CsSBr2 (C2) was studied in r²SCAN+rVV10, where its hole mass along an axis tilted 5° from [10−1] equals 1.2 m₀, its m_h* along b equals 5.5 m₀ and its valence-band hole effective mass at an angle of 23° to the reciprocal axis a* equals 6.2 m₀.

A neutral O vacancy in Sr2AlNbO6 (Fm-3m) was studied in r²SCAN, where its ΔM_tot per vacancy equals 0.00 μB.

Within r²SCAN+D3(BJ), Hf3SnS8 (P-3m1) is found to have a mean atomic volume of 23 Å³/atom.

Within PET-OMAD-S+D3(BJ) (machine-learned potential), Sr2SeI2 (P-3m1) (on the lattice of Sr2TeI2) is found to have a minimum optical phonon frequency ω_min at the Γ point (imaginary modes negative) of 43.15 1/cm.

Zn3Pt4Zr (Pmma) was studied in r²SCAN, where its interband part of Im ε(ω) at a photon energy of 3 eV equals 16 and its interband part of Im ε(ω) at a photon energy of 5 eV equals 9.2.

Within r²SCAN, AlB2N3 (I-4m2) (at 4.5 GPa) is found to have a (V − V_0)/V_0 of -1.407 %.

Within r²SCAN, Zn3PtPd (Cmcm) is found to have a ρ × λ (worst axis) of 16.7 ×10⁻¹⁶ Ω m².

Within r²SCAN+rVV10 with HSE06 band edges, a H interstitial in AgRb2As3Se6 (P2_1/c) is found to have a transition level ε(+/-) measured from the VBM of 0.99 eV and a transition level ε(+/-) measured down from the CBM of 1.15 eV.

CsNaAgBr3 (P21/m) was studied in r²SCAN+rVV10 shifted to the HSE06 gap, where its long-wavelength limit of the optical refractive index n_∞ equals 1.77, its ε_∞ equals 3.13, its n(589 nm) equals 1.81, its double refraction at long wavelengths equals 0.012, its 589 nm birefringence equals 0.016 and its Abbe coefficient equals 27.

Within r²SCAN+U, NpPaMnO6 (C2/c) is found to have a magnetic moment per atom of 0.8 μB per atom.

Cr2GaYSr2O7 (Ima2) was studied in r²SCAN+U shifted to the HSE06 gap, where its optical absorption edge at 1 μm⁻¹ (direct transitions only) equals 2.77 eV, its calculated absorption onset energy minus bandgap equals 0.00 eV, its optical absorption edge at 10 μm⁻¹ (direct transitions only) equals 3.23 eV, its direct absorption coefficient at 589 nm equals 0.00 per μm and its η_max of an ideal 0.5 μm thick solar cell (direct transitions only) equals 7.4 %.

CoFr3H6 (Fm-3m) was studied in r²SCAN, where its E above hull equals 0.0 meV per atom, its theoretical density equals 6.43 g/cc and its formation energy per atom including spin-orbit coupling equals -0.217 eV/atom.

Within HSE06, strontium metavanadate (SrV2O6) (C2/c) is found to have a calculated VBM–CBM gap of 4.8 eV.

B1 strontia was studied in r²SCANh, where its ε_∞ equals 3.39. In experiments on it, the electronic permittivity is 3.46 (rocksalt).

Within r²SCAN+rVV10 shifted to the HSE06 gap, C14H26N4 (P-1) is found to have a refractive index at 589 nm for light polarized at 46° to a of 1.60, an index of refraction at 589 nm along a principal axis tilted 34° from b of 1.66 and a n(589 nm) at 44° from c of 2.19.

Within r²SCAN, Sc3Cu3Sb4 (I-43d) is found to have a calculated VBM–CBM gap of 0.3 eV.

B20 rhodium silicide (P2_13) was studied in r²SCAN+DMFT at 600 K with a fixed double counting, paramagnetic, where its DMFT gap in the paramagnetic phase equals 0.0 eV, its m*/m_DFT from DMFT equals 1.07, its Sommerfeld coefficient γ per formula unit from DMFT equals 0.8 mJ/(mol K²), its instantaneous on-site magnetic moment m_inst (DMFT) equals 1.129 μB and its long-lived local magnetic moment (DMFT) equals 0.00 μB.

the (001) Ir6Co2Mn surface (Cmcm) (slab: large) was studied in RPBE, where its N adsorption energy (RPBE) equals -0.24 eV, its O adsorption energy (RPBE) equals 0.54 eV and its DFT-RPBE ΔΔE_ads(N − O) equals -0.78 eV.

ordered ZnS0.5Se0.5 (Cm) was studied in r²SCAN, where its mean atomic volume equals 21 Å³/atom.

GaZn2 (P-3m1) was studied in r²SCAN, where its 300 K lattice-scattering resistivity in the basal plane equals 7.243 μΩ·cm, its ρ_ph(300 K) along c equals 11.79 μΩ·cm, its λ equals 0.764 and its electronic mean free path ℓ at room temperature equals 8.899 nm.

Within r²SCAN+rVV10, InTl2NaCl6 (I4/m) is found to have a n(Tl 6s) per atom summed over filled states of 2.0, a DOS-weighted average of E − E_VBM over occupied Tl 6s states of -2.55 eV, a n(Tl 6p) per atom summed over filled states of 0.6, a n(In 5s) per atom summed over filled states of 0.8, a DOS-weighted average of E − E_VBM over occupied In 5s states of -6.26 eV and a n(In 5p) per atom summed over filled states of 1.4.

Within PBEsol, RhAg2RbF6 (R-3) (+1.6% biaxial strain in the (11-20) plane, other dimensions held) is found to have a ΔE vs. the undeformed cell of 2.094 meV per atom and a mean biaxial stress (tension positive) of 1.230 GPa.

InAuO2 (R-3m) (at 300 K) was studied in r²SCAN, where its single-grain lattice thermal conductivity κ_l (a axis, 100 nm grain) equals 11 W/m-K, its lattice thermal conductivity along the b axis within a single 100 nm grain equals 11 W/m-K and its c-axis lattice thermal conductivity of a single 100 nm grain equals 17 W/m-K.

SnGeSb2S5 (R3m) was studied in r²SCAN+rVV10, where its minimum optical phonon frequency ω_min at the Γ point (imaginary modes negative) equals 27.43 1/cm.